Simulation summary

BiInCa in Cmcm was studied in r²SCAN+rVV10, where its occupied Bi 6p band center relative to the Fermi level equals -2.50 eV.
LaCaBa2S4 in P2/m was studied in r²SCAN+rVV10, where its occupied S 3p band center relative to the Fermi level equals -4.05 eV.